Simulation summary

Task: estimate the r²SCAN result for Bi$_3$Sc$_4$Te (space group Cmmm).
Answer: phonon energy at 50% accumulation of the 77 K electrical resistivity 19 meV

Q: What does PBEsol + SOC give for LaPtAgAl2 (space group P4/nmm)?
A: The phonon energy at 50% accumulation of the 77 K electrical resistivity is 9.1 meV.

Q: What does r²SCAN give for BiIn$_2$Te (space group R-3m)?
A: The phonon energy at 50% accumulation of the 77 K electrical resistivity is 8.5 meV.

Task: estimate the r²SCAN result for Al$_2$Zn$_2$Ca (space group I4/mmm).
Answer: phonon energy at 50% accumulation of the 77 K electrical resistivity 14 meV

Task: estimate the r²SCAN result for hexagonal Pd$_2$Si.
Answer: phonon energy at 50% accumulation of the 77 K electrical resistivity 5.9 meV

Task: estimate the GGA-PBEsol result for Ga$_3$Rh$_2$Ca$_3$ (space group Pnma).
Answer: phonon energy at 50% accumulation of the 77 K electrical resistivity 8.8 meV

Task: estimate the PBEsol + SOC result for ordered SrSnAs$_{0.5}$P$_{0.5}$ (space group P4mm).
Answer: phonon energy at 50% accumulation of the 77 K electrical resistivity 8.3 meV

Q: What does r²SCAN give for ZnZr$_2$N (space group Cmcm)?
A: The phonon energy at 50% accumulation of the 77 K electrical resistivity is 12 meV.

Q: What does PBEsol + SOC give for Ga$_2$Sc$_2$Te (space group R-3m)?
A: The phonon energy at 50% accumulation of the 77 K electrical resistivity is 14 meV.

Q: What does r²SCAN give for Er2CdGe2 (space group P4/mbm)?
A: The phonon energy at 50% accumulation of the 77 K electrical resistivity is 12 meV.

Q: What does r²SCAN give for YB (space group R-3m)?
A: The phonon energy at 50% accumulation of the 77 K electrical resistivity is 17 meV.

Q: What does r²SCAN give for Mo$_2$WV$_2$ (space group R-3m)?
A: The phonon energy at 50% accumulation of the 77 K electrical resistivity is 21 meV.